Simulation summary

ScZrGe (space group #139) by r2SCAN meta-GGA -> interband ε2 at 0.5 eV 39, interband ε2 at 0.75 eV 27, interband ε2 at 1 eV 20, interband ε2 at 1.25 eV 21, interband ε2 at 1.5 eV 17, interband ε2 at 2 eV 21
ThTl3 (space group #221) by r2SCAN meta-GGA -> interband ε2 at 3 eV 10, interband ε2 at 5 eV 7.6
Cu5Au2Ga2 (space group #2) by r2SCAN meta-GGA -> interband ε2 at 0.5 eV 105, interband ε2 at 0.75 eV 89, interband ε2 at 1 eV 48, interband ε2 at 1.25 eV 34, interband ε2 at 1.5 eV 25, interband ε2 at 2 eV 18
LaAuZn2 (space group #38) by r2SCAN meta-GGA -> interband ε2 at 0.5 eV 96, interband ε2 at 0.75 eV 61, interband ε2 at 1 eV 47, interband ε2 at 1.25 eV 34, interband ε2 at 1.5 eV 27, interband ε2 at 2 eV 21
Ba6Ag5Bi (space group #71) by r2SCAN meta-GGA -> interband ε2 at 3 eV 8.6, interband ε2 at 5 eV 5.0
LaCu10In (space group #47) by r2SCAN meta-GGA -> interband ε2 at 0.5 eV 99, interband ε2 at 0.75 eV 76, interband ε2 at 1 eV 55, interband ε2 at 1.25 eV 34, interband ε2 at 1.5 eV 23, interband ε2 at 2 eV 14
Ni2Bi3 (space group #167) by r2SCAN meta-GGA -> interband ε2 at 3 eV 16, interband ε2 at 5 eV 5.9
Ca2AgAu4Ga3 (space group #115) by r2SCAN meta-GGA -> interband ε2 at 0.5 eV 83, interband ε2 at 0.75 eV 44, interband ε2 at 1 eV 28, interband ε2 at 1.25 eV 23, interband ε2 at 1.5 eV 22, interband ε2 at 2 eV 11
Sc2Pt3 (space group #43) by r2SCAN meta-GGA -> interband ε2 at 0.5 eV 57, interband ε2 at 0.75 eV 34, interband ε2 at 1 eV 39, interband ε2 at 1.25 eV 32, interband ε2 at 1.5 eV 31, interband ε2 at 2 eV 25
Sr3Pt7Si2 (space group #166) by r2SCAN meta-GGA -> interband ε2 at 3 eV 8.9, interband ε2 at 5 eV 5.1
La2Ni2Sn3 (space group Cmcm) by r2SCAN meta-GGA -> interband ε2 at 3 eV 14, interband ε2 at 5 eV 8.7
Y3Al3Ge2 (space group #63) by r2SCAN meta-GGA -> interband ε2 at 0.5 eV 35, interband ε2 at 0.75 eV 30, interband ε2 at 1 eV 28, interband ε2 at 1.25 eV 24, interband ε2 at 1.5 eV 21, interband ε2 at 2 eV 22
Cr5Pt3 (space group Cmmm) by r2SCAN meta-GGA -> interband ε2 at 3 eV 21, interband ε2 at 5 eV 7.5
NbMo14Al (space group #65) by r2SCAN meta-GGA -> interband ε2 at 0.5 eV 150, interband ε2 at 0.75 eV 89, interband ε2 at 1 eV 60, interband ε2 at 1.25 eV 40, interband ε2 at 1.5 eV 32, interband ε2 at 2 eV 30
Sr2AgAl7 (space group P-4m2) by r2SCAN meta-GGA -> interband ε2 at 0.5 eV 31, interband ε2 at 0.75 eV 39, interband ε2 at 1 eV 27, interband ε2 at 1.25 eV 25, interband ε2 at 1.5 eV 25, interband ε2 at 2 eV 28
Fe2WAl (space group #123) by r2SCAN meta-GGA -> interband ε2 at 0.5 eV 34, interband ε2 at 0.75 eV 40, interband ε2 at 1 eV 45, interband ε2 at 1.25 eV 35, interband ε2 at 1.5 eV 29, interband ε2 at 2 eV 18
PdAsSe (space group P213) by r2SCAN meta-GGA -> interband ε2 at 3 eV 20, interband ε2 at 5 eV 6.2
Mg2Pd5Si (space group #55) by r2SCAN meta-GGA -> interband ε2 at 3 eV 9.4, interband ε2 at 5 eV 5.7
Hf2CuGa3 (space group #166) by r2SCAN meta-GGA -> interband ε2 at 3 eV 18, interband ε2 at 5 eV 14
Y2RhIr3Ge4 (space group #115) by r2SCAN meta-GGA -> interband ε2 at 3 eV 10, interband ε2 at 5 eV 7.7
TmCu2Si2 (space group #139) by r2SCAN meta-GGA -> interband ε2 at 0.5 eV 29, interband ε2 at 0.75 eV 27, interband ε2 at 1 eV 20, interband ε2 at 1.25 eV 17, interband ε2 at 1.5 eV 20, interband ε2 at 2 eV 19
LaIrSi2 (space group #166) by r2SCAN meta-GGA -> interband ε2 at 0.5 eV 63, interband ε2 at 0.75 eV 45, interband ε2 at 1 eV 29, interband ε2 at 1.25 eV 19, interband ε2 at 1.5 eV 14, interband ε2 at 2 eV 12
Sr2Ag3Al (space group Cm) by r2SCAN meta-GGA -> interband ε2 at 3 eV 5.6, interband ε2 at 5 eV 3.7
La2CuZn7 (space group #115) by r2SCAN meta-GGA -> interband ε2 at 0.5 eV 84, interband ε2 at 0.75 eV 57, interband ε2 at 1 eV 41, interband ε2 at 1.25 eV 30, interband ε2 at 1.5 eV 22, interband ε2 at 2 eV 14
Ti3W3B4 (space group #38) by r2SCAN meta-GGA -> interband ε2 at 0.5 eV 51, interband ε2 at 0.75 eV 27, interband ε2 at 1 eV 27, interband ε2 at 1.25 eV 31, interband ε2 at 1.5 eV 27, interband ε2 at 2 eV 25
Ca2Y4Sb3N2 (space group #139) by r²SCAN+rVV10 -> interband ε2 at 3 eV 8.1, interband ε2 at 5 eV 9.8
YPdSb2 (space group #129) by r2SCAN meta-GGA -> interband ε2 at 3 eV 12, interband ε2 at 5 eV 7.1
Ca8IrPd2 (space group #12) by r2SCAN meta-GGA -> interband ε2 at 0.5 eV 55, interband ε2 at 0.75 eV 39, interband ε2 at 1 eV 26, interband ε2 at 1.25 eV 22, interband ε2 at 1.5 eV 18, interband ε2 at 2 eV 8.8
ZrV2B6 (space group P6/mmm) by r2SCAN meta-GGA -> interband ε2 at 0.5 eV 64, interband ε2 at 0.75 eV 46, interband ε2 at 1 eV 40, interband ε2 at 1.25 eV 36, interband ε2 at 1.5 eV 27, interband ε2 at 2 eV 16
Y4CoAg3 (space group #123) by r2SCAN meta-GGA -> interband ε2 at 0.5 eV 58, interband ε2 at 0.75 eV 41, interband ε2 at 1 eV 19, interband ε2 at 1.25 eV 12, interband ε2 at 1.5 eV 8.3, interband ε2 at 2 eV 8.0
Y2Ir3AlSi4 (space group #115) by r2SCAN meta-GGA -> interband ε2 at 0.5 eV 81, interband ε2 at 0.75 eV 40, interband ε2 at 1 eV 28, interband ε2 at 1.25 eV 20, interband ε2 at 1.5 eV 20, interband ε2 at 2 eV 14
Zn2PbAs2 (space group P-3m1) by r2SCAN meta-GGA -> interband ε2 at 0.5 eV 0.28, interband ε2 at 0.75 eV 2.3, interband ε2 at 1 eV 1.8, interband ε2 at 1.25 eV 5.8, interband ε2 at 1.5 eV 14, interband ε2 at 2 eV 29